Task: estimate the r2SCAN+rVV10 result for Cs2PtF6 (P-3m1).
Answer: conventional cell volume (9 atoms) 161.5 Å³

Task: estimate the r2SCAN+rVV10 result for La1 Mo1 O4 (I4₁/amd).
Answer: conventional cell volume (Z = 4) 385.4 Å³ and volume per atom 16.06 Å³

Task: estimate the DFT-PBEsol result for monoclinic boron trisulfide.
Answer: conventional cell volume (Z = 8) 827.6 Å³

Q: What does DFT-r2SCAN give for Li2RaSiSe4 (I-42m)?
A: The conventional cell volume is 421.1 Å³ and the number of atoms in the cell is 16.

Task: estimate the DFT-r2SCAN result for SrTi(BO3)2 (R-3).
Answer: conventional cell volume (hexagonal axes, Z = 3) 337.8 Å³

Q: What does DFT-r2SCAN give for As4 Cd1 Ge2 Mg1 (P1)?
A: The conventional cell volume is 598.4 Å³, the number of formula units Z is 3 and the volume per atom is 24.93 Å³.

Q: What does DFT-PBEsol give for Ag1 C1 (P6₃/mmc)?
A: The conventional cell volume is 57.34 Å³ and the number of formula units Z is 2.

Q: What does DFT-PBEsol give for S3 Sn1 Sr2 (C2/c)?
A: The conventional cell volume (24 atoms) is 621.7 Å³.

Task: estimate the DFT-r2SCAN result for Al1 Mo4 N5 (R3m).
Answer: conventional cell volume (hexagonal axes) 1218 Å³, number of formula units Z 12 and volume per atom 10.15 Å³

Task: estimate the LAK result for B2 HfRu (Pm-3m).
Answer: conventional cell volume (2 atoms) 35.02 Å³

Task: estimate the TM result for YCuP2 (I-4m2).
Answer: conventional cell volume (Z = 2) 137.2 Å³

Task: estimate the DFT-r2SCAN result for hexagonal barium aluminum oxide (P6₃).
Answer: conventional cell volume (56 atoms) 832.2 Å³

Q: What does MS-B86bl give for ScIr2Ga (Fm-3m)?
A: The conventional cell volume (16 atoms) is 240.0 Å³.

Q: What does DFT-r2SCAN give for Ba1 Br4 Cs2 (I-42d)?
A: The conventional cell volume (28 atoms) is 1115 Å³.

Task: estimate the DFT-r2SCAN result for 1T-palladium ditelluride.
Answer: conventional cell volume 75.15 Å³ and number of formula units Z 1

Q: What does r2SCAN+U give for Cl2 Mn1 O8 (R-3)?
A: The conventional cell volume (hexagonal axes) is 466.6 Å³ and the number of atoms in the cell is 33.

Task: estimate the MACE-MPA-0 (machine-learned potential) result for Co2 Cu1 Ta1 (P3m1).
Answer: conventional cell volume 52.90 Å³ and number of atoms in the cell 4

Task: estimate the DFT-r2SCAN result for Ag1 Li3 Si4 Th2 (C222).
Answer: conventional cell volume 372.0 Å³ and number of formula units Z 2

Task: estimate the DFT-r2SCAN result for BeCdSe2 (Cm).
Answer: conventional cell volume 357.0 Å³ and number of atoms in the cell 16

Q: What does DFT-r2SCAN give for CsGeClI2 (P4/mmm)?
A: The conventional cell volume (5 atoms) is 189.5 Å³ and the volume per atom is 37.89 Å³.

Task: estimate the DFT-r2SCAN result for Rh2PtZn8 (Immm).
Answer: conventional cell volume 311.7 Å³ and number of formula units Z 2

Q: What does DFT-r2SCAN give for La3Fe2Au2 (C2/m) (remark: doubtful: a missing or small moment may come from starting with too little spin, or none)?
A: The conventional cell volume (Z = 2) is 333.1 Å³ and the volume per atom is 23.79 Å³.

Q: What does DFT-r2SCAN give for LaPd6Pb (P4/mmm)?
A: The conventional cell volume (Z = 1) is 142.4 Å³ and the volume per atom is 17.80 Å³.

Task: estimate the vdW-DF-cx result for Cd1 Cu2 Ga6 Ti3 (P4/mmm).
Answer: conventional cell volume (12 atoms) 179.2 Å³

Q: What does DFT-r2SCAN give for C2 N1 Ti5 (R-3m)?
A: The conventional cell volume (hexagonal axes) is 294.2 Å³ and the number of formula units Z is 3.

Task: estimate the MACE-MPA-0+D3(BJ) (machine-learned potential) result for Bi2 In5 Sb1 Sn1 Te1 (P1).
Answer: conventional cell volume (10 atoms) 363.2 Å³

Q: What does r2SCAN+U give for Mg2 O8 V3 (P6₃mc)?
A: The conventional cell volume is 274.0 Å³, the number of formula units Z is 2 and the volume per atom is 10.54 Å³.

Task: estimate the r2SCAN+D3(BJ) result for HfTiV2Se8 (C2/m).
Answer: conventional cell volume (24 atoms) 525.9 Å³

Q: What does DFT-r2SCAN give for MnPdF6 (R-3)?
A: The conventional cell volume (hexagonal axes) is 292.1 Å³ and the number of atoms in the cell is 24.

Task: estimate the DFT-r2SCAN result for K4Cu4Sn5Sb7 (R3m).
Answer: conventional cell volume (hexagonal axes, 60 atoms) 1775 Å³

Task: estimate the r2SCAN+rVV10 result for C7 Hf1 Si6 (R3m).
Answer: conventional cell volume (hexagonal axes) 463.4 Å³, number of formula units Z 3 and volume per atom 11.03 Å³

Q: What does r2SCAN+rVV10 give for gamma-InSe (R3m)?
A: The conventional cell volume (hexagonal axes) is 353.3 Å³ and the number of atoms in the cell is 12.